Q: What does HSE06+D3 give for SnPt₂S₄Se₂ [P3m1, No. 156] (+1.5% biaxial strain in the (0001) plane)?
A: The out-of-plane strain normal to (0001) is -2.491 %.

Task: estimate the r2SCAN meta-GGA result for Mo₂P₃ (molybdenum phosphide) [P6̄m2, No. 187] (+0.75% biaxial strain in the (0001) plane).
Answer: out-of-plane strain normal to (0001) -0.412 %

Q: What does DFT (PBEsol) give for the Zn-Pr-Bi compound Zn₃PrBi₂ [P3̄m1, No. 164] (+2.4% biaxial strain in the (0001) plane)?
A: The out-of-plane strain normal to (0001) is -1.627 %.

Task: estimate the DFT (PBEsol) result for MgZn₂S₂Se [P3m1, No. 156] (-0.5% biaxial strain in the (0001) plane).
Answer: out-of-plane strain normal to (0001) 0.355 %

Task: estimate the r²SCAN+D3(BJ) result for SrCdAsI [R3̄m, No. 166] (-1% biaxial strain in the (0001) plane).
Answer: out-of-plane strain normal to (0001) 0.707 %

Q: What does HSE06 hybrid DFT give for NaBaVF₆ (sodium barium vanadium fluoride) [P312, No. 149] (-0.5% biaxial strain in the (0001) plane)?
A: The out-of-plane strain normal to (0001) is 0.605 %.